{"compound": "Mg3ZnO4", "space_group": "P4/mmm", "method": "PET-OMat-S+D3(BJ) (machine-learned potential)", "volume of the unit cell (8 atoms) [Å³]": 76.06, "volume per atom [Å³]": 9.507}
{"compound": "Sn2V2Te5", "space_group": "P-3m1", "method": "rVV10", "unit cell volume (9 atoms) [Å³]": 265.7}
{"compound": "MgCu2Ga", "space_group": "P4/mmm", "method": "r²SCAN", "unit cell volume (Z = 1) [Å³]": 55.81}
{"compound": "AcIrO3", "space_group": "Pnma", "method": "r²SCAN+rVV10", "conventional cell volume (Z = 4) [Å³]": 263.8}
{"compound": "Al3P2Sb", "space_group": "P3m1", "method": "r²SCAN", "unit-cell volume [Å³]": 139.5, "number of atoms in the cell": 6}
{"compound": "CuIr2P2I2", "space_group": "F-43m", "method": "GGA-PBE", "volume of the unit cell [Å³]": 1275, "number of formula units Z": 8}
{"compound": "AuHg2GaTe4", "space_group": "I-4", "method": "GGA-PBEsol", "unit-cell volume [Å³]": 511.5, "number of atoms in the cell": 16}
{"compound": "Y4Cu2ZnGa", "space_group": "R-3m", "method": "HSEsol", "volume of the unit cell (hexagonal axes, Z = 3) [Å³]": 518.1}
{"compound": "chalcopyrite copper thiogallate", "method": "LDA", "cell volume V (16 atoms) [Å³]": 283.1}
{"compound": "Ru5Ni2Si4", "space_group": "P3m1", "method": "PET-OMat-S (machine-learned potential)", "unit cell volume (11 atoms) [Å³]": 146.1, "volume per atom [Å³]": 13.28}
{"compound": "BaCdBiF", "space_group": "P4/nmm", "method": "GGA-PBEsol", "unit cell volume [Å³]": 206.8, "number of formula units Z": 2}
{"compound": "CsCoFeSe3", "space_group": "Ama2", "method": "r²SCAN+rVV10", "unit cell volume [Å³]": 652.6, "number of atoms in the cell": 24}
{"compound": "Al11InSb12", "space_group": "Cm", "method": "HSE", "volume of the unit cell [Å³]": 1117, "number of formula units Z": 2}
{"compound": "zinc nickel cyanide", "space_group": "Cccm", "method": "r²SCAN", "unit cell volume (Z = 4) [Å³]": 696.8}
{"compound": "CdIn4As4S", "space_group": "R3m", "method": "r²SCAN", "volume of the conventional unit cell (hexagonal axes) [Å³]": 838.8, "number of formula units Z": 3}
{"compound": "LaNiSiH", "space_group": "I4_1md", "method": "GGA-PBE", "volume of the unit cell (16 atoms) [Å³]": 250.1}
{"compound": "InGa2P2As", "space_group": "Imm2", "method": "revPBE", "unit cell volume [Å³]": 294.5, "number of atoms in the cell": 12}
{"compound": "Y5SbTe4", "space_group": "I4/mmm", "method": "r²SCAN+rVV10", "unit cell volume (20 atoms) [Å³]": 583.2}
{"compound": "bromargyrite (silver monobromide)", "method": "r²SCAN+D3(BJ)", "unit cell volume [Å³]": 188.8, "number of atoms in the cell": 8, "volume per atom [Å³]": 23.60}
{"compound": "TaMo5", "space_group": "P2/m", "method": "BLYP", "volume of the conventional unit cell [Å³]": 100.3, "number of atoms in the cell": 6}
{"compound": "PbSrTi2O6", "space_group": "P4mm", "method": "GGA-PBE", "unit cell volume [Å³]": 125.9, "number of atoms in the cell": 10}
{"compound": "CdZnSSe", "space_group": "P3m1", "method": "r²SCAN", "unit cell volume (8 atoms) [Å³]": 192.2}
{"compound": "InGa2AlSb4", "space_group": "P-42m", "method": "HSE", "volume of the unit cell (8 atoms) [Å³]": 244.0, "volume per atom [Å³]": 30.49}
{"compound": "rock-salt indium mononitride", "method": "LDA", "unit cell volume [Å³]": 98.14, "number of formula units Z": 4, "volume per atom [Å³]": 12.27}